DFT-PBEsol gives BaMg2PbSb (Pmm2, #25) an average volume per atom of 29.5 Å³ per atom. DFT-PBEsol predicts that InGaN2 (R-3m) has a CBM effective mass of 0.28 m₀. DFT (r2SCAN) predicts that TiP2 (C2/m) has a formation energy of -0.70 eV per atom. DFT (r2SCAN) predicts that NaBO2 (Pnma, #62) has a density of 2.42 g/cm³, a decomposition energy ΔEd (compound minus competing phases) of 43 meV atom⁻¹ and a cohesive energy (E_coh) of 5.63 eV per atom. Measurements on NaBO2 (hexagonal, R-3c) find a density of 2.464 g/cm³. DFT-PBE predicts that ZrCuSn (F-43m) has a magnetic moment per atom of 0.00 μB/atom. DFT (LDA) predicts that In2GaAlSb4 (P-42m, #111) has a formation energy of -0.11 eV per atom. DFT (r2SCAN) predicts that Li4Pt3O8 (C2/m) has a computed minimum direct band gap of 1.41 eV. DD-r²SCANH with spin-orbit coupling predicts that Rb2CuRhCl6 (Fm-3m, #225) has a smallest vertical gap relative to the band gap Eg, both from DD-r2SCANH of 0.52 eV. r²SCAN, of the electrons alone, at long wavelengths gives WO2Br2 (Cc, #9) a double refraction of 0.161 and a refr. index of 2.295. DFT-PBE predicts that LiLaSiS4 (Ama2, #40) has a formation energy of -1.44 eV per atom. r²SCAN+U linear response, Monte Carlo gives LiMnPd2O4 (Cccm) (transition: Néel) an AFM transition temperature T_N from linear-response Jij of 44 K. PBEsol with the coupling to phonons predicts that BaAg2 (P6/mmm, #191) has a Sommerfeld coefficient of 3.00 mJ/(mol K²). r²SCAN gives beryllium-doped GaSb containing 40 mol% AlSb, with a dopant concentration of 10^19.5 cm⁻³, after growth in 10^−3 bar of hydrogen at 450 °C and anion share 0.5 followed by annealing at 350 °C a log10 of the p-type carrier density in 1/cm³ of 19.50, a base-10 logarithm of the equilibrium solubility in cm⁻³ of 19.70 and a solute supersaturation Δμ of -0.0685 eV. DFT-PBE gives PdPtGeSi (Pm, #6) (-4.5% biaxial strain in the (100) plane) a distance from silicon to the furthest atom in its first coordination sphere of 2.998 Å and an out-of-plane strain normal to (100) of 5.622 %. DFT-PBE gives Ca2Hf3Zr2O12 (P-1, #2) a magnetic moment per atom of 0.00 μB/atom. DFT (r2SCAN) predicts that ScZr2Sn (Cmcm, #63) has a formation energy of -0.41 eV per atom. r²SCAN+rVV10 gives SrCaInN (Pmmn, #59) an average volume per atom of 23.6 Å³ per atom. DFT-PBEsol gives AlAs (+1.5% biaxial strain in the (110) plane) a G_Hill of 39.25 GPa, a polycrystalline Young's modulus (Hill) of 98.24 GPa, a total energy per atom referenced to zero strain of 4.648 meV atom⁻¹, a mean in-plane normal stress in the tension-positive convention of 2.167 GPa and an isotropic Poisson ratio (VRH) of 0.252. Experimentally, unstrained AlAs (F-43m) has a shear modulus of 44 GPa and a Young's modulus of 116 GPa. Experimentally, unstrained AlAs (zincblende, F-43m) has a Poisson's ratio of 0.26. DFT-PBE gives TaPt3 (Pm-3m, #221) a computed band gap of 0.00 eV. PBEsol predicts that Si: silicon with 1 O and 2 H added, and 1 Si removed, structure 8c3765 has a net change in energy since the start of -0.45 eV. a study of an altermagnet's splitting in HSE06 (with r²SCAN+U+rVV10's k-mesh correction) gives LiTiCl3 (F222, #22) (remark: from a coarse k-mesh) an average altermagnetic spin splitting (HSE06) of 0.007 eV. DFT (r2SCAN) predicts that Sr2La2MoO8 (P-1, #2) has a density of 5.98 g/cm³ and a cohesive energy (E_coh) of 6.16 eV per atom. r²SCAN+rVV10 predicts that CsRb2TlSe2 (Pmn21, #31) has a magnetic moment per atom of 0.00 μB/atom. DFT-PBEsol predicts that Zr3Pb (Cmcm, #63) has an average volume per atom of 22.1 Å³ per atom.